First-principles data

r2SCAN gives BaSeF [C2/m] a net moment of 0.00 μB/formula unit.